Simulation summary

## triclinic C₁₁H₉ClN₄O₄ (#2)
r²SCAN+rVV10 results
electron effective mass me* at 19° from a: 15 m_e
electron effective mass at 14° from [11̄0]: 32 m_e
effective electron mass at 4° to the ab-plane normal: 39 m_e

## monoclinic Rh₃RbS₅ (#12)
r²SCAN results
effective electron mass at 10° to the ab-plane normal: 1.0 m_e
me*[010]: 1.4 m_e
electron effective mass me* at 10° from a: 12 m_e

## RbMgHF2 (P4/mmm)
r²SCAN results
effective mass of conduction electrons within the a–b plane: 1.4 m_e
electron effective mass along the c axis: 0.47 m_e

## triclinic HgMgP₂O₇ (#2)
r²SCAN results
conduction-band effective mass at 11° to the b direction: 0.48 m_e
electron effective mass at 13° from [11̄1]: 0.71 m_e
electron effective mass at 23° from [101̄]: 0.79 m_e